First-principles data

HgAl<sub>2</sub>SnAs<sub>4</sub> (I-42m), temperature: 300, grain: 50 / Boltzmann equation in the hybrid HSE06 / orientationally averaged κ<sub>ph</sub> at T = 300 K from the BTE with HSE06 force constants: 6.62 W/mK / smallest eigenvalue of κ<sub>lat</sub> (HSE06, phonon BTE, T = 300 K): 5.16 W/mK / κ<sub>L</sub> anisotropy (max/min) at 300 K from the HSE06 phonon BTE: 1.42 / mean frequency-normalised phonon linewidth at 300 K from HSE06 Boltzmann transport: 0.86 % / wave-like tunneling fraction of κ<sub>L</sub> at 300 K from the Boltzmann transport equation with HSE06: 1.15 % / HSE06 mean lattice thermal conductivity κ<sub>lat</sub> at 300 K including boundary scattering in 50 nm grains: 2.7 W/mK
Gd<sub>2</sub>ZrO<sub>5</sub> (Cmcm), temperature: 300 / Boltzmann equation in the hybrid HSE06 (remark: without scattering by spins) / orientationally averaged κ<sub>ph</sub> at T = 300 K from the BTE with HSE06 force constants: 9.46 W/mK / smallest eigenvalue of κ<sub>lat</sub> (HSE06, phonon BTE, T = 300 K): 7.04 W/mK / κ<sub>L</sub> anisotropy (max/min) at 300 K from the HSE06 phonon BTE: 1.61